First-principles data

Crystal & Symmetry & Case & measured & Functional & Remark & Result \\
\hline
Mn$_8$Si$_2$B$_3$ & Pmmn & - & - & r2SCAN meta-GGA & - & average partial charge on manganese by Bader partitioning 0.49 e; average partial charge on silicon by Bader partitioning -0.69 e; average partial charge on boron by Bader partitioning -0.85 e \\
Sc7AlN8 & Pmmm & neutral Sc vacancy (site 1 of 4), 32-atom cell & - & HSE06 hybrid DFT & doubtful: the moment doesn't fit the electron count, so bands are partly filled on this k-mesh & theoretical largest gap near E$_F$ 0.541 eV; theoretical HOMO-LUMO gap 0.000 eV; net spin magnetisation per cell 1.75 μB; maximum atom-resolved spin moment 0.394 μB \\
BeCdSSe & Pmn2$_1$ & biaxial ε$_∥$ = +2.4%, (001) plane & - & r2SCAN meta-GGA & - & a-axis length 3.945 Å; cell length b 7.024 Å; c 6.215 Å; mass per unit volume 4.483 g/cm³; mean distance to the closest neighbouring atom 2.256 Å; shortest Be–neighbor distance in the first coordination shell 2.100 Å \\
HfIn$_2$S$_3$ & P2$_1$/m & - & - & HSE06 with spin–orbit coupling & - & S (undoped, third-best conducting axis, 300 K) -169 μV/K; S (undoped, third-best conducting axis, 600 K) -120 μV/K; S (undoped, third-best conducting axis, 900 K) -114 μV/K \\
rankinite (Ca$_3$Si$_2$O$_7$) & - & at T = 600 K & - & r2SCAN meta-GGA & - & median phonon MFP for thermal transport 3.5 nm; median velocity of the phonons responsible for heat conduction 3.4 km/s; median lifetime of the phonons responsible for heat conduction 1.0 ps \\
Zn$_2$Ba$_2$P$_2$O & C2/m & hole transport & - & r2SCAN with spin–orbit coupling & The undoped crystal's own electrons and holes change the coefficient by 10 μV/K or more up to 10¹⁸ per cm³ at 900 K, and the second set's often at heavier doping and lower temperature too. Those values hang on the gap, and on giving electrons and holes the same relaxation time. r2SCAN usually makes a gap too narrow. HSE06 gives these bands a gap of 1.61 eV & thermopower S with 1e+18 carriers/cm³ at room temperature 518 μV/K; thermopower S with 1e+19 carriers/cm³ at room temperature 330 μV/K; thermopower S with 1e+20 carriers/cm³ at room temperature 198 μV/K; thermopower S with 1e+21 carriers/cm³ at room temperature 77 μV/K \\
Y4GaTeSe2 & P2/m & - & - & r2SCAN meta-GGA & - & a-axis length 7.248 Å; cell length b 4.131 Å; c 7.348 Å \\
CoRu & P3m1 & - & - & DFT-LDA & - & density of electronic states g(E) within roughly 0.4 eV on either side of the Fermi level 1.221 states/eV per atom; spin polarization near the Fermi level -4.47 %; maximum atom-resolved spin moment 1.342 μB \\
RuB$_2$ (110) [Pmmn]/CuGaSe$_2$ (110) [I$\bar{4}$2d] contact & - & - & - & r2SCAN+rVV10 with HSE06 band edges & this method failed a lab check: a barrier's change between two metals on one substrate & Schottky barrier height for electrons 0.298 eV; Schottky barrier height for holes 1.07 eV \\
HfGeN$_2$O & I4mm & - & - & MS-B86bl & - & average volume per atom 15.4 Å3/atom \\
TaRhB & Cmcm & - & - & r2SCAN meta-GGA & - & absorptive part ε$_2$ of the interband dielectric function averaged from 800 to 2500 nm 36 \\
α-Na$_2$B$_4$O$_7$ & - & - & formation enthalpy = -777.7 kcal/mol (298 K, crystalline) & BLYP & - & ΔE$_f$ -2.48 eV/atom \\
GaAgTeSe & Cc & - & - & r2SCAN with spin–orbit coupling & The undoped crystal's own electrons and holes change the coefficient by 10 μV/K or more up to 10¹⁸ per cm³ at 900 K, and the second set's often at heavier doping and lower temperature too. Those values hang on the gap, and on giving electrons and holes the same relaxation time. r2SCAN usually makes a gap too narrow. HSE06 gives these bands a gap of 1.20 eV & electrical conductivity per relaxation time σ/τ of the undoped material at 600 K 0.0024 ×10¹⁸ per Ω m s; electrical conductivity per relaxation time σ/τ of the undoped material at 900 K 0.050 ×10¹⁸ per Ω m s \\
RbLaO$_2$ (0001) [R$\bar{3}$m]/CaWO$_4$ (112) [I4$_1$/a] heterointerface & - & - & - & r2SCAN+rVV10 with HSE06 band edges & - & VBO (film − the substrate) 4.45 eV; CBO (film − the substrate) 3.61 eV \\
Pt$_4$Mg$_3$Si$_2$ & C2/m & - & - & r2SCAN meta-GGA & - & ρ × λ (worst axis) 21.0 ×10⁻¹⁶ Ω m² \\
PtNiFe & Amm2 & - & - & r2SCAN meta-GGA & - & theoretical electronic band gap E$_g$ with SOC included 0.00 eV \\
Li4B2O5 & C2/c & - & - & derived from AFQMC on cohesion (with the RPA's size correction) & - & electron correlation contribution to the cohesive energy 1.53 eV/atom \\
InAs (111)A [F$\bar{4}$3m]/AlSb (111)B [F$\bar{4}$3m] heterointerface, fit 3 & - & - & the interface of AlSb with InAs: valence band offset = 0.13 eV (AlSb's edge is the higher, (001) face), conduction band offset = 1.35 eV (AlSb's edge is the higher, 300 K) & r2SCAN+rVV10 with dielectric-dependent hybrid r2SCAN band edges & not checked against measurements & VBO (film − the substrate) -0.10 eV; CBO (film − the substrate) -1.49 eV \\
NbInSr$_2$O$_6$ & P2$_1$/c & oxygen monovacancy (V$_{\mathrm{O}}$), 4e Wyckoff site, (x, y, z) = (0.26, 0.73, 0.46) & - & DD-RSH-CAM & - & (+/2+) double donor level above the valence band 4.04 eV; (+/2+) double donor level below the conduction band 2.50 eV; (0/+) donor level above the valence band 4.08 eV; (0/+) donor level below the conduction band 2.46 eV; (−/0) acceptor level above the valence band 5.06 eV; (−/0) acceptor level below the conduction band 1.47 eV \\
In$_2$Sr$_3$F$_{12}$ & P4/mbm & - & - & r2SCAN meta-GGA & - & E_above_hull 16 meV per atom; cohesive energy of the solid 4.80 eV/atom; mass per unit volume 5.27 g/cm³ \\
TaLaO$_4$ & C2/c & at T = 600 K & - & r2SCAN meta-GGA & - & cutoff frequency for 50% of the phonon heat transport in 100 nm grains 83 1/cm; cutoff frequency for 90% of the phonon heat transport in 100 nm grains 442 1/cm \\
ordered SnSe$_{0.75}$S$_{0.25}$ & Pm & - & - & r2SCAN+rVV10 & - & electron effective mass 0.25 m_e \\
Al$_4$C$_2$SeS & I$\bar{4}$ & - & - & r2SCAN meta-GGA & signs depend on the cell's orientation & piezoelectric modulus d$_{14}$ 0.8 pC/N; piezoelectric modulus d$_{15}$ -0.2 pC/N; piezoelectric modulus d$_{31}$ -0.4 pC/N; piezoelectric modulus d$_{36}$ 2.3 pC/N \\
monolayer GaTe/ZrSiTe & - & - & - & r2SCAN+rVV10 & - & unrelaxed interfacial cleavage energy 0.242 J m⁻²; vertical separation d$_z$ at the interface 3.73 Å; contact work function 4.884 eV; sheet-induced vacuum level shift -0.064 eV \\